Calculated properties

| Formula | Symmetry | Theory | Principal EFG component V_zz at the Bi site [×10²¹ V/m²] | abs(C_Q) for Bi [MHz] | Highest zero-field quadrupole resonance frequency of the Bi nuclei [MHz] | Principal EFG component V_zz at the Rh site [×10²¹ V/m²] |
|---|---|---|---|---|---|---|
| BiRhIrO6 | P42nm | r2SCAN meta-GGA | 19.1 | 195 | 31.8 | 5.00 |